At the rev-vdW-DF2 level, CaICl (C2/m) shows a calculated density of 3.29 g/cm^3 and an E_compound − E_competing phases of 16 meV/atom.

According to r2SCAN meta-GGA, NiPdCuZn (F-43m) has a lightness in the CIE L*a*b* color space of 83, a CIE 1976 a* coordinate of 0.00, a b* value of 5 and a colour coordinate C* (CIELAB) of 5.

According to r2SCAN meta-GGA, Rb2NaLiZn2O4 (Cm) has a calculated electronic band gap of 2.26 eV.

According to HSE06 + spin-orbit coupling, ScAgSn (P-62m) has a σ/τ at zero doping and T = 300 K of 52 ×10¹⁸ per Ω m s, a σ/τ at zero doping and T = 600 K of 53 ×10¹⁸ per Ω m s and a σ/τ at zero doping and T = 900 K of 55 ×10¹⁸ per Ω m s.

According to the study of a defect (r2SCAN, along one configuration coordinate), the point defect B_Si in zinc silicate (Zn2SiO4) (R-3) has a full width at half height of the defect luminescence band at 300 K of 0.70 eV and a Huang-Rhys factor of the defect of 13.1.

At the r2SCAN meta-GGA level, Hf2ZrSn (Cmcm) shows a maximum ρλ over the transport axes of 44.6 ×10⁻¹⁶ Ω m².

At the r2SCAN+rVV10 level, the CsCl-type NdZn (111)/fcc Cu (111) interface shows an ideal work of separation of 2.78 J m-2, a d_min (film–substrate) of 2.46 Å and a contact potential of -1.08 eV.

According to optB88-vdW, CoPdPt6Si2Ge2 (Pm) (1/1 SL) has a DOS within ~0.4 eV of E_F of 0.330 states/eV per atom.

At the r2SCAN+rVV10 level, two-layer SrCl2(H2O)2 shows a W_sep of 0.574 J m-2, a tangential stiffness of 32.1 GPa/nm and an interlayer distance between facing atomic planes of 1.409 Å.

According to HISS, ordered SrTe0.5S0.5 (R-3m) has a calculated bandgap energy E_g from HISS of 2.70 eV and a calculated HISS minimum direct gap minus fundamental gap of 0.71 eV.

At the r2SCAN with HSE06 band edges level, the point defect Mg_Cu in stannite Cu2HgGeS4 (in the growth limit that most favours this defect) (remark: further charges may be stable) shows a defect formation energy E^f for a mid-gap Fermi level of 0.47 eV.

At the r2SCAN meta-GGA level, Cs2Li14Pb3O14 (Immm) shows a shear modulus μ of 47.9 GPa, an E of 120 GPa, a Poisson's ratio σ of 0.25, a calculated density of 5.29 g/cm^3, an inverse volume compressibility of 79.5 GPa and a universal anisotropy index A^U of 0.14.

According to vdW-DF3-opt1, MgSc2C (R-3m) has a calculated electronic band gap of 0.00 eV.

According to r2SCAN+rVV10, C6H6NBr (P21/m) has a band gap pressure coefficient of -86.0 meV/GPa, a calculated band-gap deformation potential dE_g/d ln V of 0.90 eV, a calculated direct band gap deformation potential ∂E_g,dir/∂ln V of 0.52 eV and an inverse volume compressibility of 10.5 GPa.

According to r2SCAN + spin-orbit coupling, AgCuAl2Te4 (I-4) has a σ_aa/τ at zero doping and T = 900 K of 0.00046 ×10¹⁸ per Ω m s and a relaxation-time-normalized electrical conductivity of the undoped crystal parallel to the c axis at 900 K of 0.00044 ×10¹⁸ per Ω m s.

At the BLYP level, terbium tetraboride (TbB4) (P4/mbm) shows an elastic tensor component C33 of 407 GPa, an elastic tensor component C44 of 102 GPa and an elastic tensor component C66 of 128 GPa.

At the r2SCAN+SOC level, the (110) TaIr surface (P4/mmm) (film 6.0 angstroms in thickness) shows a γ_surf of 3.16 J m-2.

According to r2SCAN + spin-orbit coupling, n-type carriers in Ag2AuPS4 (Fmm2) has a Seebeck coefficient α for a doping density of 1e+18/cm³ at 300 K of -344 uV/K, a Seebeck coefficient α for a doping density of 1e+19/cm³ at 300 K of -160 uV/K, a Seebeck coefficient α for a doping density of 1e+20/cm³ at 300 K of -58 uV/K and a Seebeck coefficient α for a doping density of 1e+21/cm³ at 300 K of -39 uV/K.

According to r2SCAN+rVV10, TlAg2ReBr8 (P2/m) has a maximum spin moment within an atomic sphere of 1.70 Bohr magnetons.

At the HSE06 hybrid DFT level, RbInP2Se7 (C2) shows a calculated E_g^dir of 2.16 eV and a calculated electronic band gap E_g with SOC included of 2.12 eV.

At the r2SCAN+rVV10 level, Cd5GeBr12 (C2/m) shows a mean atomic volume of 28.8 Å³ per atom.

At the r2SCAN+U level, Ge2MoO6 (C2/c) shows a calculated density of 4.70 g/cm^3 and an E_compound − E_competing phases of 109 meV/atom.

According to r2SCAN meta-GGA, LaTm3S6 (P21/m) has a V_zz(La) of -3.81 ×10²¹ V/m², a La-site field-gradient asymmetry parameter of 0.32, an unsigned quadrupole coupling constant (QCC) of La of 19.0 MHz and a highest La NQR frequency of 4.03 MHz.

According to r2SCAN meta-GGA, Sc3S4 (C2/m) has a 3d orbital population per Sc atom (occupied states) of 1.7, a 3p orbital population per S atom (occupied states) of 4.8 and a S 3p-band center vs. E_F (occupied states) of -4.34 eV.

At the r2SCAN meta-GGA level, the (110) tetragonal lanthanum vanadate surface (I41/amd) (top layer 2 O, then LaV) shows a γ_surf of 0.76 J m-2.

At the r2SCAN meta-GGA level, F_O-Mg_Zn in zincite (zinc(II) oxide) shows a complex binding energy ((F_O–Mg_Zn)^{+} from F_O^{+} + Mg_Zn^{0}, isolated defects minus complex) of 0.06 eV.

According to HSE06 hybrid DFT, manganese disilicide (MnSi2) (I4/mcm) has a mean atomic volume of 12.1 Å³ per atom.

At the r2SCAN meta-GGA level, Ba2SnGe (P21/m) shows a calculated electronic band gap of 0.00 eV.

According to r2SCAN + spin-orbit coupling, MgTaNbO6 (P21212) has a valence-band spin splitting of 0.00 meV and a spin-orbit-induced spin splitting in the conduction band of 0.00 meV.

At the r2SCAN+U level, Sr2NiTeO6 (Fm-3m) (remark: has imaginary modes) shows a largest imaginary phonon frequency of -132 cm^-1 and a highest lattice vibrational frequency of 795 cm^-1.

According to r2SCAN+rVV10, Y4SbTe3 (I4/mmm) has a D(E_F) with spin-orbit interaction of 0.49 per eV per atom.

According to r2SCAN meta-GGA, SrAl3 (P63/mmc) has a mean atomic volume of 22.0 Å³ per atom.